Calculated properties

compound & symmetry & theory & result \\
\hline
NiIrF6 & R-3 & r2SCAN+U & unit cell volume (hexagonal axes) 290.9 Å³; number of formula units Z 3; volume per atom 12.12 Å³ \\
Hf$_{2}$PdSb$_{3}$ & P$\bar{4}$m2, #115 & r2SCAN+SOC & unit-cell volume (6 atoms) 132.6 Å³ \\
SrCaO$_{4}$ & C2/m, #12 & PBEsol & volume of the unit cell 162.3 Å³; number of atoms in the cell 12 \\
dihafnium nitride & I4$_{1}$/amd, #141 & SevenNet-l3i5 (machine-learned potential) & unit cell volume 184.6 Å³; number of formula units Z 4 \\
TiNbRu2 & P4/mmm & r²SCAN & conventional cell volume (Z = 2) 120.6 Å³ \\
zincblende beryllia & - & r²SCAN & unit cell volume 54.96 Å³; number of atoms in the cell 8; volume per atom 6.870 Å³ \\
W$_{2}$Se$_{7}$ & P3, #143 & HSE06+D3 & conventional cell volume 388.8 Å³; number of atoms in the cell 18; volume per atom 21.60 Å³ \\
Hf$_{5}$Pt$_{3}$Si$_{8}$ & Pm, #6 & PET-OMAD-S (machine-learned potential) & cell volume 253.6 Å³; number of atoms in the cell 16 \\
Ga$_{5}$C$_{4}$ & P$\bar{1}$, #2 & r²SCAN & unit cell volume (54 atoms) 787.3 Å³ \\
InAl$_{3}$P$_{3}$As & P3m1, #156 & MACE-MPA-0 (machine-learned potential) & volume of the conventional unit cell 182.2 Å³; number of formula units Z 1 \\
CdTe & R3m & r²SCAN & cell volume (hexagonal axes) 634.9 Å³; number of formula units Z 9 \\
HfTiVN$_{3}$ & I4mm, #107 & MACE-MPA-0 (machine-learned potential) & cell volume 122.9 Å³; number of atoms in the cell 12; volume per atom 10.24 Å³ \\
Mo2TcC3 & P-62m & r²SCAN & unit cell volume (Z = 1) 60.90 Å³ \\
Ge$_{9}$O$_{3}$N$_{10}$ & P6$_{3}$/m, #176 & r²SCAN & conventional cell volume (44 atoms) 676.7 Å³ \\
BaAl2PbO6 & R-3 & MACE-MPA-0 (machine-learned potential) & unit cell volume (hexagonal axes, 30 atoms) 462.3 Å³ \\
Rb$_{2}$NaReO$_{4}$ & I$\bar{4}$, #82 & r²SCAN & volume of the conventional unit cell 296.8 Å³; number of formula units Z 2; volume per atom 18.55 Å³ \\
AgGaTe2 & I-42d & PBEsol+D3(BJ) & conventional cell volume (Z = 4) 459.1 Å³ \\
scheelite-type LuLF & - & r2SCAN0 & unit-cell volume (24 atoms) 271.4 Å³; volume per atom 11.31 Å³ \\
GeSiO4 & P-421m & PBEsol & cell volume V 103.5 Å³; number of formula units Z 2 \\
Mg3ZnSe4 & P-6m2 & PW91 & unit-cell volume 196.7 Å³; number of atoms in the cell 8; volume per atom 24.59 Å³ \\
ZnPS3 & C2/m & LDA & unit cell volume (Z = 4) 372.0 Å³; volume per atom 18.60 Å³ \\
TbPd2Sn & Fm-3m & PET-OMat-S (machine-learned potential) & volume of the unit cell (16 atoms) 315.5 Å³ \\
AuPSe4 & P-1 & PET-OMat-S+D3(BJ) (machine-learned potential) & unit cell volume 323.5 Å³; number of formula units Z 2 \\
AlNb3O8 & P-4m2 & r²SCAN & volume of the unit cell 148.4 Å³; number of formula units Z 1 \\